Simulation summary

LiTlMg4Zn2O8 (I4/mmm) was studied in r²SCAN, where its cell volume (Z = 2) equals 319.0 Å³.